DFT results

ThOsSi3 (I4mm), (100) surface, 8.4 Å film; PBEsol; D(E) averaged from about 0.2 eV below to about 0.2 eV above E_F: 0.534 states/eV per atom
SbGa3N2As2 (P3m1); HSE06; D(E) averaged from about 0.2 eV below to about 0.2 eV above E_F: 0.194 states/eV per atom
Y3Se2 (R-3c), (11-20) face, 13.7 Å thick; PBEsol; D(E) averaged from about 0.2 eV below to about 0.2 eV above E_F: 0.848 states/eV per atom
VTiCN (I41md); PBEsol; D(E) averaged from about 0.2 eV below to about 0.2 eV above E_F: 0.495 states/eV per atom; modulus of rigidity (Hill average): 209.8 GPa; Young's modulus E in the Hill approximation: 511.6 GPa; C11: 663.9 GPa; C12: 133.6 GPa; C13: 133.9 GPa
Mg2HfGeSe6 (R3); LDA; D(E) averaged from about 0.2 eV below to about 0.2 eV above E_F: 0.146 states/eV per atom
WZn7 (Fm-3m); rMS-RPBEl; D(E) averaged from about 0.2 eV below to about 0.2 eV above E_F: 0.256 states/eV per atom
NbCr (Pm-3m), (110) surface, 6.5 Å film; rVV10; D(E) averaged from about 0.2 eV below to about 0.2 eV above E_F: 1.329 states/eV per atom; spin polarisation in the vicinity of the Fermi level: -5.92 %; largest single-site spin moment (m_max): 1.522 μ_B
WSe4 (P4/mcc); PBEsol (remark: doubtful); D(E) averaged from about 0.2 eV below to about 0.2 eV above E_F: 0.492 states/eV per atom
CdSe (Fm-3m), at 1 GPa; vdW-DF3-opt1; D(E) averaged from about 0.2 eV below to about 0.2 eV above E_F: 0.330 states/eV per atom; avg. Fermi velocity v_F: 4.265 10⁵ m/s
NbTa2Ge2Si4 (C222); PBEsol; D(E) averaged from about 0.2 eV below to about 0.2 eV above E_F: 0.377 states/eV per atom; modulus of rigidity (Hill average): 140.2 GPa; Young's modulus E in the Hill approximation: 335.2 GPa; ν_VRH: 0.195; longitudinal sound speed in the polycrystalline material: 6.461 km/s; S-wave velocity of the polycrystalline material: 3.976 km/s
ZnCrO3 (R-3); AM05; D(E) averaged from about 0.2 eV below to about 0.2 eV above E_F: 0.605 states/eV per atom; spin polarisation in the vicinity of the Fermi level: 100 %; largest single-site spin moment (m_max): 2.010 μ_B
Nb3Rh (Pm-3n), -2% biaxial strain in the (111) plane; MS1; D(E) averaged from about 0.2 eV below to about 0.2 eV above E_F: 0.700 states/eV per atom; E_strain: 13.35 meV atom⁻¹; half-trace of the in-plane stress tensor (compression negative): -6.228 GPa